Computed values

With r2SCAN shifted to the HSE06 gap, we obtain for the strontium zinc tin sulfide Sr2ZnSnS5 (Cmc21) a computed absorption threshold measured from the band-gap energy of 0.32 eV, an optical absorption edge at 10 μm⁻¹ (direct transitions only) of 3.07 eV, a direct-transition absorption coefficient α(589 nm) of 1.7 per μm and a η_max of an ideal 0.5 μm thick solar cell (direct transitions only) of 23.4 %.
Calculations on TlAg(SO4)2 (C2/m) with r2SCAN shifted to the HSE06 gap yield a computed absorption threshold measured from the band-gap energy of 0.31 eV, an optical absorption edge at 10 μm⁻¹ (direct transitions only) of 2.97 eV, a direct-transition absorption coefficient α(589 nm) of 0.00 per μm and a η_max of an ideal 0.5 μm thick solar cell (direct transitions only) of 6.4 %.
Calculations on the francium rhodium sulfide FrRh5S8 (C2/m) with r2SCAN shifted to the HSE06 gap yield a computed absorption threshold measured from the band-gap energy of 0.33 eV, an optical absorption edge at 10 μm⁻¹ (direct transitions only) of 1.86 eV, a direct-transition absorption coefficient α(589 nm) of 22 per μm and a η_max of an ideal 0.5 μm thick solar cell (direct transitions only) of 21.8 %.
With r2SCAN+rVV10 shifted to the HSE06 gap, we obtain for FeTaTe2 (Cm) a computed absorption threshold measured from the band-gap energy of 0.17 eV, an optical absorption edge at 10 μm⁻¹ (direct transitions only) of 0.35 eV, a direct-transition absorption coefficient α(589 nm) of 29 per μm and a η_max of an ideal 0.5 μm thick solar cell (direct transitions only) of 0.2 %.